Simulation summary

Q: What does DFT-r2SCAN give for Sr2Ni2In3 in C2/m?
A: The bulk modulus is 56 GPa.

Q: What does DFT-r2SCAN give for a RuO₂/ZnTe(110) Schottky junction?
A: The γ_int is -0.0389 J/m².

Q: What does DFT-r2SCAN give for the (112̄3) surface of Th₃AsN₃ in R3̄?
A: The VBM depth below vacuum is 4.08 eV.

Task: estimate the DFT-r2SCAN result for LiSrAgGeS₄ in I4̄.
Answer: calculated smallest direct gap 1.73 eV

As measured, Gd2O2S (P-3m1) has a refractive index of 2.2.
Q: What does DFT-HSE06 give for hexagonal Gd2O2S in P-3m1?
A: The high-frequency relative permittivity is 4.71, the RI is 2.17, the birefringence is 0.002, the R (below Eg) is 0.136 and the electronic polarizability αe is 11.3 Å³ per formula unit.

Q: What does r2SCAN+rVV10 give for ordered Sr₄As₀.₅P₂.₅ in I4̄?
A: The Sr 4d partial density of states at the Fermi level per eV per Sr atom is 0.31, the As 4s partial density of states at the Fermi level per eV per As atom is 0.007, the As 4p partial density of states at the Fermi level per eV per As atom is 2.00 and the P 3p partial density of states at the Fermi level per eV per P atom is 1.58.

Task: estimate the DFT-r2SCAN result for CaV₂Ru₃ in P4/mmm.
Answer: vanadium 3d occupation number per atom 3.8, band center ε_3d − EF of occupied V states -2.91 eV, ruthenium 4d occupation number per atom 7.4 and band center ε_4d − EF of occupied Ru states -2.89 eV

Task: estimate the DFT-HSE06 result for a (100)-oriented film of MnGe₄Se₅ (approximately 9 Å thick, with Sn on the outermost Ge sites).
Answer: electron affinity 3.03 eV

Task: estimate the DFT-HSE06 result for InGa₄Te₇ in Pmn2₁.
Answer: calculated energy gap 0.45 eV

Task: estimate the DFT-r2SCAN result for Ni₃Co₃Te₈ in R3̄m.
Answer: nickel 3d occupation number per atom 8.9, band center ε_3d − EF of occupied Ni states -2.02 eV, cobalt 3d occupation number per atom 8.0, band center ε_3d − EF of occupied Co states -1.81 eV, tellurium 5s occupation number per atom 1.8 and band center ε_5s − EF of occupied Te states -11.91 eV

Q: What does r2SCAN+rVV10 give for SrPdBi₂ in Cmcm?
A: The volume is 29.2 Å^3/atom.

Task: estimate the r2SCAN+U shifted to the HSE06 gap result for Rb₂MnSnO₄ in I4̄.
Answer: calculated onset energy in excess of the band gap Eg 0.12 eV, direct absorption onset at α = 10 μm⁻¹ 4.17 eV, linear absorption coefficient (direct transitions, 589 nm) 0.00 per μm and ideal solar conversion efficiency of a 0.5 micron thick PV cell without phonon-assisted absorption 12.7 %

Q: What does DFT-r2SCAN give for MnNi₁₅Al₄ in P4/mmm?
A: The shear modulus G is 101 GPa, the Young's modulus E is 258 GPa, the Poisson's ratio (μ) is 0.28, the density is 7.87 g/cc, the incompressibility K is 198 GPa and the A^U is 1.3.

Task: estimate the HSE06 + SOC result for conduction-band electrons in BaLaGaS₄ in P2₁/m.
Answer: S at carrier concentration 1e+18 cm⁻³ and T = 300 K -427 uV/K, S at carrier concentration 1e+19 cm⁻³ and T = 300 K -234 uV/K and S at carrier concentration 1e+20 cm⁻³ and T = 300 K -84 uV/K

Q: What does DFT-PBEsol give for the (112) surface of Y₂MnO₅ in C2/m?
A: The surface energy is 1.20 J/m².

Task: estimate the r2SCAN+rVV10 with HSE06 band edges result for Fe on Mg's site in Sr2MgBiSb in Cmc21 (in the growth that favours it most).
Answer: E_form (EF at midgap) 1.28 eV